BeZnSn2As4 [I-42m] | r2SCAN | quadrupole coupling size (Zn): 6.22 MHz | highest NQR line (Zn): 1.87 MHz | field gradient Vzz (Sn): -1.92 ×10²¹ V/m² | field gradient's asymmetry (Sn): 0.00 | field gradient Vzz (As): -17.7 ×10²¹ V/m² | field gradient's asymmetry (As): 0.51
hexagonal BN | r²SCAN+rVV10 | quadrupole coupling size (N): 0.066 MHz | highest NQR line (N): 0.049 MHz
Ca2Fe5B4 [Fmmm] | r2SCAN | quadrupole coupling size (B): 0.722 MHz | highest NQR line (B): 0.361 MHz
BaSrBiNbO6 [P222] | r2SCAN | quadrupole coupling size (Nb): 8.07 MHz | highest NQR line (Nb): 1.28 MHz
tetragonal Ca4BiSbN [I4mm, #107] | r²SCAN+rVV10 | quadrupole coupling size (N): 0.649 MHz | highest NQR line (N): 0.486 MHz
Ti3Ni2Al3 [P-62m] | r2SCAN | quadrupole coupling size (Ni): 9.27 MHz | highest NQR line (Ni): 4.63 MHz | field gradient Vzz (Al): -1.75 ×10²¹ V/m² | field gradient's asymmetry (Al): 0.86 | quadrupole coupling size (Al): 6.21 MHz | highest NQR line (Al): 1.68 MHz
Au6Zn6Ga [P6/mmm] | r2SCAN | quadrupole coupling size (Ga): 6.79 MHz | highest NQR line (Ga): 3.39 MHz
BaLaAuSe3 [P21/m] | r²SCAN+rVV10 | quadrupole coupling size (La): 13.8 MHz | highest NQR line (La): 2.71 MHz
orthorhombic Mg2Co3Ga4 [Fmmm, #69] | r2SCAN | quadrupole coupling size (Ga): 36.5 MHz | highest NQR line (Ga): 19.4 MHz
cubic Ba2BiSbO6 [Pn-3, #201] | r2SCAN | quadrupole coupling size (Sb): 0.242 MHz | highest NQR line (Sb): 0.073 MHz | field gradient Vzz (O): 9.01 ×10²¹ V/m² | field gradient's asymmetry (O): 0.03 | quadrupole coupling size (O): 5.58 MHz | highest NQR line (O): 1.67 MHz
tetragonal CaPtCuSi2 [I-4m2, #119] | r2SCAN | quadrupole coupling size (Cu): 4.29 MHz | highest NQR line (Cu): 2.15 MHz | field gradient's asymmetry (Si): 0.92
orthorhombic CaNi2Al5 [Immm, #71] | r2SCAN | quadrupole coupling size (Ni): 4.54 MHz | highest NQR line (Ni): 2.27 MHz